DFT results

r2SCAN meta-GGA predicts that La2C [P-3m1] has a bulk resistivity × MFP, basal plane of 23.01 10⁻¹⁶ Ω m² and an out-of-plane (c-axis) ρλ product of 28.03 10⁻¹⁶ Ω m².
DFT (PBEsol) gives tetragonal TiNiCu intermetallic [I4mm] a bulk resistivity × MFP, basal plane of 12.08 10⁻¹⁶ Ω m² and an out-of-plane (c-axis) ρλ product of 16.95 10⁻¹⁶ Ω m².
r2SCAN meta-GGA predicts that tetragonal Pd2Au intermetallic [I4/mmm] has a bulk resistivity × MFP, basal plane of 7.170 10⁻¹⁶ Ω m² and an out-of-plane (c-axis) ρλ product of 9.055 10⁻¹⁶ Ω m².
DFT (PBEsol) gives tetragonal Pd4AuCu intermetallic [P4/mmm] a bulk resistivity × MFP, basal plane of 6.700 10⁻¹⁶ Ω m², an out-of-plane (c-axis) ρλ product of 8.587 10⁻¹⁶ Ω m², a Hill-averaged Poisson ratio of 0.376, an aggregate compressional wave velocity VP of 4.476 km/s, a speed of sound (shear waves, polycrystal) of 1.996 km/s and a Debye characteristic temperature from elastic data of 275.4 K.
r2SCAN meta-GGA gives MgRhCu2 [P4/mmm] a bulk resistivity × MFP, basal plane of 9.324 10⁻¹⁶ Ω m² and an out-of-plane (c-axis) ρλ product of 9.360 10⁻¹⁶ Ω m².
r2SCAN meta-GGA gives CaRuGa2 [P4/mmm] a bulk resistivity × MFP, basal plane of 18.93 10⁻¹⁶ Ω m² and an out-of-plane (c-axis) ρλ product of 17.60 10⁻¹⁶ Ω m².
r2SCAN meta-GGA gives tetragonal VWAl intermetallic [I4mm] a bulk resistivity × MFP, basal plane of 18.82 10⁻¹⁶ Ω m² and an out-of-plane (c-axis) ρλ product of 13.87 10⁻¹⁶ Ω m².
r2SCAN+D4 gives fcc Au (uniaxial ε_[111] = +1.5%, ε⊥ = 0) a bulk resistivity × MFP, basal plane of 8.460 10⁻¹⁶ Ω m², an out-of-plane (c-axis) ρλ product of 8.539 10⁻¹⁶ Ω m², an E_strained − E_unstrained of 1.586 meV/atom and a σ (uniaxial, tension positive) of 2.268 GPa.
DFT (PBEsol) predicts that tetragonal Ti5Ru intermetallic [P4/mmm] has a bulk resistivity × MFP, basal plane of 6.097 10⁻¹⁶ Ω m², an out-of-plane (c-axis) ρλ product of 16.16 10⁻¹⁶ Ω m², a Hill-averaged Poisson ratio of 0.308, an aggregate compressional wave velocity VP of 6.079 km/s, a speed of sound (shear waves, polycrystal) of 3.204 km/s and a Debye characteristic temperature from elastic data of 425.0 K.
DFT (PBEsol) predicts that rhombohedral SrMgZn2 intermetallic [R-3m] (in the SrMgCu2 lattice) has a bulk resistivity × MFP, basal plane of 10.14 10⁻¹⁶ Ω m² and an out-of-plane (c-axis) ρλ product of 17.34 10⁻¹⁶ Ω m².
DFT (PBEsol) predicts that rhombohedral calcium iridium boride Ca2IrB [R3m] has a bulk resistivity × MFP, basal plane of 13.73 10⁻¹⁶ Ω m², an out-of-plane (c-axis) ρλ product of 35.09 10⁻¹⁶ Ω m² and a Hill-averaged Poisson ratio of 0.346.